r2SCAN+rVV10 gives Cs₂Mn₃Te₄ in Ibam a C44 of 15.8 GPa, a C55 of 15.2 GPa and a C66 of 14.2 GPa.

r2SCAN with spin–orbit coupling predicts that electrons in As₂Se₂S in C2/m (remark: The undoped crystal's own electrons and holes change the coefficient by 10 μV/K or more up to 10¹⁸ per cm³ at 900 K, and the second set's often at heavier doping and lower temperature too. Those values hang on the gap, and on giving electrons and holes the same relaxation time. r2SCAN usually makes a gap too narrow. HSE06 gives these bands a gap of 1.08 eV) has a thermopower at 300 K for a doping level of 1e+18 cm⁻³ of -426 uV/K, a thermopower at 300 K for a doping level of 1e+19 cm⁻³ of -235 uV/K, a thermopower at 300 K for a doping level of 1e+20 cm⁻³ of -81 uV/K and a thermopower at 300 K for a doping level of 1e+21 cm⁻³ of -26 uV/K.

r2SCAN+U predicts that Sr₃Fe₂WO₉ in C2/m has a density of 6.33 g/cm^3.

AFQMC on cohesion (against r2SCAN) predicts that beta-MoSi2 in P6222 has an AFQMC correction to the cohesive energy of 0.50 eV per atom.